DFT results

r²SCAN gives Hf3RuPd2 (space group P4/mmm) an electrons per atom (filled shells, Hf 5d) of 2.9, a band centre from the Fermi level (filled shells, Hf 5d) of -2.89 eV, an electrons per atom (filled shells, Ru 4d) of 7.3, a band centre from the Fermi level (filled shells, Ru 4d) of -3.05 eV, an electrons per atom (filled shells, Pd 4d) of 9.2 and a band centre from the Fermi level (filled shells, Pd 4d) of -4.06 eV.

HISS gives GaAgCl3Br (space group P1) (uniaxial strain ∥ [100]: -2%) (remark: without LO-TO splitting) a highest zone-center phonon of 374 cm-1.

r2SCAN+rVV10 predicts that PaPdKTe3 (space group Cmcm) has a band centre from the valence band top (filled shells, Pa 5f) of -1.28 eV, an electrons per atom (filled shells, Te 5s) of 1.7, a band centre from the valence band top (filled shells, Te 5s) of -11.14 eV, an electrons per atom (filled shells, Te 5p) of 4.3 and a band centre from the valence band top (filled shells, Te 5p) of -2.79 eV.

HSE06 predicts that NaHAt (space group P-1) has a calculated least direct gap of 4.13 eV, a calculated band gap with spin-orbit coupling of 3.32 eV and a calculated least direct gap with spin-orbit coupling of 3.32 eV.